- Ag2Pd2Al3 [Imm2]: AM05 (remark: doubtful: it includes the strain energy of another functional's geometry) Ag₄Al₃–Pd₄Al₃ mixing energy (Immm endmembers as reference) -27.60 meV atom⁻¹